Computed values

TaC [P-62m] by PET-OMat-S (machine-learned potential) → cell volume (6 atoms) 73.52 Å³
ZrV2C2 (zirconium vanadium carbide) [R-3m] by r2SCAN → volume of the conventional unit cell (hexagonal axes) 177.2 Å³, number of formula units Z 3